First-principles data

crystal; symmetry; system; functional; result
Ca₂InPN₄; Pmn2₁; -; HSE06 hybrid DFT; calculated energy gap 2.17 eV
HfCoRuSn; F4̄3m; -; r²SCAN with spin–orbit coupling; "orbital moment per Co atom (M ∥ c) 0.061 μB; orbital moment per Ru atom (M ∥ c) 0.012 μB; mL(Co) with spins along the a direction 0.058 μB"
pyrophyllite dehydroxylate (Al₂Si₄O₁₁); -; temperature: 300 K; r²SCAN+rVV10; isochoric volumetric heat capacity 1.95 MJ/(m³ K)
Cu3Au-type Mn₃Ge; -; +2% (001) biaxial strain, out-of-plane dimension fixed; r2SCAN meta-GGA; "mean nearest-neighbor separation 2.702 Å; min. Ge–1NN distance 2.702 Å; first-shell Ge bond distance (max.) 2.729 Å"